First-principles data

Task: estimate the r2SCAN result for half-Heusler BiNiLu.
Answer: net magnetic moment 0.00 μB/formula unit

Q: What does r2SCAN give for TiBaAs2 (space group R-3m)?
A: The total magnetic moment is 0.00 μB per formula unit.

Q: What does r2SCAN+rVV10 give for NbK6P4 (space group P63mc)?
A: The net magnetic moment is 1.00 μB/formula unit.

Task: estimate the r2SCAN result for CsRbFeH4 (space group I-4m2) (remark: another spin order may be lower).
Answer: total spin moment 2.00 μB/formula unit

Task: estimate the r2SCAN result for Sc3CoAs2 (space group Pnma).
Answer: total spin moment per formula unit 0.00 μB

Q: What does r2SCAN0 give for BeNaCl3 (space group C2/m)?
A: The total spin moment is 0.00 μB per formula unit.

Task: estimate the r2SCAN-L result for FePt6Ag (space group P4/mmm).
Answer: magnetic moment 4.37 μB/formula unit

Task: estimate the PBEsol result for FeInCu2Se4 (space group I-42m) (remark: other calculations of this phase find no net moment).
Answer: total spin moment 3.96 μB per formula unit

Q: What does SCAN give for 1T-VSe2 (space group P-3m1)?
A: The magnetic moment per formula unit is 1.08 μB.

Q: What does r2SCAN+U give for h-FeYO3 (space group P63cm) (remark: the magnetic order is undecided)?
A: The total spin moment is 0.00 μB/formula unit.

Q: What does r2SCAN give for K2Na12Li (space group P42/mnm)?
A: The magnetic moment is 0.00 μB/formula unit.

Task: estimate the HSE06+D3 result for Lu2PbSe4 (space group Cmcm).
Answer: magnetic moment per formula unit 0.00 μB